With r2SCAN, we obtain for the (001) surface plane of cerium nickel nitride Ce4Ni3N7 (#71) (remark: on (001), next to Ce and N) a final-state energy for H2 dissociation onto adjacent sites (r2SCAN) of 0.39 eV.
With r2SCAN, we obtain for the (110) surface plane of lithium magnesium nickel antimonide LiMgNiSb (#216) (remark: on (110), next to Mg and Ni) a final-state energy for H2 dissociation onto adjacent sites (r2SCAN) of -0.46 eV.